{"formula": "Ti10CuSn6", "sg": "P-31m, #162", "xc": "r²SCAN", "remark": "metallic, and in good metals electrons carry most of the heat", "ratio of bulk modulus to shear modulus": 2.48, "longitudinal wave speed cL [km/s]": 5.10, "vt [km/s]": 2.61, "mean acoustic wave velocity [km/s]": 2.93, "Debye temperature TD [K]": 329, "minimal lattice thermal conductivity (k_min) [W m⁻¹ K⁻¹]": 0.82}
{"formula": "CuCd(AsO4)(OH)", "sg": "Pnma, #62", "xc": "r²SCAN", "ratio of bulk modulus to shear modulus": 2.53, "longitudinal wave speed cL [km/s]": 5.21, "vt [km/s]": 2.65, "mean acoustic wave velocity [km/s]": 2.97, "Debye temperature TD [K]": 397, "minimal lattice thermal conductivity (k_min) [W m⁻¹ K⁻¹]": 1.2}
{"formula": "wurtz-kesterite Li2ZnSnS4", "xc": "r²SCAN", "ratio of bulk modulus to shear modulus": 2.09, "longitudinal wave speed cL [km/s]": 4.66, "vt [km/s]": 2.52, "mean acoustic wave velocity [km/s]": 2.81, "Debye temperature TD [K]": 301, "minimal lattice thermal conductivity (k_min) [W m⁻¹ K⁻¹]": 0.70}
{"formula": "β-MnS", "sg": "F-43m", "xc": "r²SCAN", "ratio of bulk modulus to shear modulus": 3.31, "longitudinal wave speed cL [km/s]": 4.97, "vt [km/s]": 2.31, "mean acoustic wave velocity [km/s]": 2.60, "Debye temperature TD [K]": 279, "minimal lattice thermal conductivity (k_min) [W m⁻¹ K⁻¹]": 0.70, "measured": "MnS (Fm-3m): Debye temperature 299 K (diffraction, divalent-ion scattering factors, X-ray Debye-Waller factors)"}
{"formula": "Au3Zn", "sg": "Cmce, #64", "xc": "r²SCAN", "remark": "metallic, and in good metals electrons carry most of the heat", "ratio of bulk modulus to shear modulus": 4.17, "longitudinal wave speed cL [km/s]": 3.41, "vt [km/s]": 1.45, "mean acoustic wave velocity [km/s]": 1.64, "Debye temperature TD [K]": 192, "minimal lattice thermal conductivity (k_min) [W m⁻¹ K⁻¹]": 0.54}
{"formula": "HfZr4", "sg": "Imma", "xc": "r²SCAN", "remark": "metallic, and in good metals electrons carry most of the heat", "ratio of bulk modulus to shear modulus": 2.15, "longitudinal wave speed cL [km/s]": 4.50, "vt [km/s]": 2.41, "mean acoustic wave velocity [km/s]": 2.69, "Debye temperature TD [K]": 282, "minimal lattice thermal conductivity (k_min) [W m⁻¹ K⁻¹]": 0.64}
{"formula": "ScNb2Mn3", "sg": "P4/mmm, #123", "xc": "r²SCAN", "remark": "metallic, and in good metals electrons carry most of the heat", "ratio of bulk modulus to shear modulus": 2.04, "longitudinal wave speed cL [km/s]": 4.73, "vt [km/s]": 2.58, "mean acoustic wave velocity [km/s]": 2.87, "Debye temperature TD [K]": 331, "minimal lattice thermal conductivity (k_min) [W m⁻¹ K⁻¹]": 0.82}
{"formula": "V2Co4Ni3", "sg": "C2/m, #12", "xc": "r²SCAN", "remark": "metallic, and in good metals electrons carry most of the heat", "ratio of bulk modulus to shear modulus": 2.19, "longitudinal wave speed cL [km/s]": 6.11, "vt [km/s]": 3.25, "mean acoustic wave velocity [km/s]": 3.64, "Debye temperature TD [K]": 486, "minimal lattice thermal conductivity (k_min) [W m⁻¹ K⁻¹]": 1.4}
{"formula": "Ba3LaNb2O9", "sg": "P-3m1, #164", "xc": "r²SCAN", "remark": "metallic, and in good metals electrons carry most of the heat", "ratio of bulk modulus to shear modulus": 2.09, "longitudinal wave speed cL [km/s]": 5.80, "vt [km/s]": 3.13, "mean acoustic wave velocity [km/s]": 3.50, "Debye temperature TD [K]": 417, "minimal lattice thermal conductivity (k_min) [W m⁻¹ K⁻¹]": 1.1}
{"formula": "NbCoNiRh", "sg": "Pmmm, #47", "xc": "r²SCAN", "remark": "metallic, and in good metals electrons carry most of the heat", "ratio of bulk modulus to shear modulus": 1.88, "longitudinal wave speed cL [km/s]": 6.32, "vt [km/s]": 3.53, "mean acoustic wave velocity [km/s]": 3.92, "Debye temperature TD [K]": 498, "minimal lattice thermal conductivity (k_min) [W m⁻¹ K⁻¹]": 1.4}
{"formula": "GeSb4S7", "sg": "P-3m1, #164", "xc": "r²SCAN+rVV10", "ratio of bulk modulus to shear modulus": 1.58, "longitudinal wave speed cL [km/s]": 3.93, "vt [km/s]": 2.30, "mean acoustic wave velocity [km/s]": 2.55, "Debye temperature TD [K]": 265, "minimal lattice thermal conductivity (k_min) [W m⁻¹ K⁻¹]": 0.58}
{"formula": "AgAu8Zn2", "sg": "C2/m", "xc": "r²SCAN", "remark": "metallic, and in good metals electrons carry most of the heat", "ratio of bulk modulus to shear modulus": 6.30, "longitudinal wave speed cL [km/s]": 3.21, "vt [km/s]": 1.16, "mean acoustic wave velocity [km/s]": 1.32, "Debye temperature TD [K]": 153, "minimal lattice thermal conductivity (k_min) [W m⁻¹ K⁻¹]": 0.47}
{"formula": "Tl2PdCl4", "sg": "P4/mmm, #123", "xc": "r²SCAN+rVV10", "ratio of bulk modulus to shear modulus": 2.10, "longitudinal wave speed cL [km/s]": 2.46, "vt [km/s]": 1.33, "mean acoustic wave velocity [km/s]": 1.48, "Debye temperature TD [K]": 143, "minimal lattice thermal conductivity (k_min) [W m⁻¹ K⁻¹]": 0.30}
{"formula": "Ca2ScWO6", "sg": "P2_1/c, #14", "xc": "r²SCAN+U", "ratio of bulk modulus to shear modulus": 1.98, "longitudinal wave speed cL [km/s]": 7.02, "vt [km/s]": 3.86, "mean acoustic wave velocity [km/s]": 4.30, "Debye temperature TD [K]": 558, "minimal lattice thermal conductivity (k_min) [W m⁻¹ K⁻¹]": 1.6}
{"formula": "BaCoF5", "sg": "C2/m, #12", "xc": "r²SCAN+U", "ratio of bulk modulus to shear modulus": 1.91, "longitudinal wave speed cL [km/s]": 4.55, "vt [km/s]": 2.53, "mean acoustic wave velocity [km/s]": 2.82, "Debye temperature TD [K]": 350, "minimal lattice thermal conductivity (k_min) [W m⁻¹ K⁻¹]": 0.93}
{"formula": "ZnCo3Fe8O16", "sg": "P-4m2, #115", "xc": "r²SCAN+U", "ratio of bulk modulus to shear modulus": 2.53, "longitudinal wave speed cL [km/s]": 7.35, "vt [km/s]": 3.74, "mean acoustic wave velocity [km/s]": 4.19, "Debye temperature TD [K]": 565, "minimal lattice thermal conductivity (k_min) [W m⁻¹ K⁻¹]": 1.7}